| Crystal | Space group | Functional | Remark | Result |
|---|---|---|---|---|
| monoclinic Be₅CdO₆ | Cm | LDA | - | unit cell volume 193.7 Å³; number of formula units Z 2 |
| orthorhombic MoGe₂ | Pnma | PBEsol | - | unit cell volume (Z = 4) 185.7 Å³ |
| trigonal B₂AlSb₃ | P3m1 | PBE | - | unit cell volume 262.8 Å³; number of atoms in the cell 12; volume per atom 21.90 Å³ |
| Cs2O | P-3m1 | r2SCAN+rVV10 | - | unit cell volume 97.32 Å³; number of formula units Z 1; volume per atom 32.44 Å³ |
| hexagonal Be₇Se₄S₃ | P6₃ | HSEsol | - | unit cell volume 436.0 Å³; number of formula units Z 2 |
| YNiC | P4/mmm | r²SCAN | - | unit cell volume (3 atoms) 45.81 Å³; volume per atom 15.27 Å³ |
| monoclinic Rb₂Ni₂US₄ | C2/m | r²SCAN | - | unit cell volume 412.4 Å³; number of formula units Z 2 |
| monoclinic LiLa₂AsO₆ | C2/m | r²SCAN | - | unit cell volume 228.2 Å³; number of formula units Z 2; volume per atom 11.41 Å³ |
| orthorhombic SrAuSi₃ | Fmm2 | PET-OMat-S (machine-learned potential) | - | unit cell volume (Z = 4) 394.9 Å³; volume per atom 19.75 Å³ |
| rhombohedral AuIn₃Te₅ | R3 | r2SCAN+rVV10 | - | unit cell volume (hexagonal axes, 108 atoms) 3673 Å³; volume per atom 34.01 Å³ |
| orthorhombic MnCu₅ | Amm2 | PET-OMat-S (machine-learned potential) | not the ground state | unit cell volume (12 atoms) 145.7 Å³ |
| W2MoSiGe5 | C2 | SevenNet-0 (machine-learned potential) | - | unit cell volume (18 atoms) 272.4 Å³ |
| monoclinic SrCaSn₂Te₄ | P2/m | r2SCAN+SOC | - | unit cell volume 273.8 Å³; number of formula units Z 1; volume per atom 34.22 Å³ |
| hexagonal ZnSnN₂ | P-6m2 | PBE+D3(BJ) | - | unit cell volume 59.45 Å³; number of formula units Z 1 |
| monoclinic Lu₃ScC₂F₄ | Cm | PET-MAD-S 1.6 (machine-learned potential) | - | unit cell volume 287.4 Å³; number of formula units Z 2 |
| sodalite-type Ca₄Al₆O₁₃ | - | r²SCAN | - | unit cell volume (46 atoms) 680.3 Å³; volume per atom 14.79 Å³ |
| rhombohedral Yb₂RhAg₃ | R-3m | r²SCAN | - | unit cell volume (hexagonal axes) 358.9 Å³; number of formula units Z 3 |
| Cd4MgSe2Te3 | Imm2 | r2SCAN+rVV10 | - | unit cell volume 635.1 Å³; number of formula units Z 2; volume per atom 31.75 Å³ |
| NiV4S8 | C2/m | r²SCAN | - | unit cell volume 440.7 Å³; number of formula units Z 2 |
| trigonal In₂GaN₃ | P-3m1 | PET-OMat-S+D3(BJ) (machine-learned potential) | - | unit cell volume (6 atoms) 70.07 Å³ |
| orthorhombic Zr₅In | Cmmm | MACE-MPA-0 (machine-learned potential) | - | unit cell volume 271.2 Å³; number of atoms in the cell 12 |
| tetragonal SrPdAgAs₂ | P4/nmm | r2SCAN+D3(BJ)-ATM | - | unit cell volume (Z = 2) 207.6 Å³; volume per atom 20.76 Å³ |
| BaCaAlF7 | P2/c | r²SCAN | - | unit cell volume (40 atoms) 538.8 Å³ |
| SrO3 | Aea2 | HSE06 | - | unit cell volume 230.7 Å³; number of atoms in the cell 16 |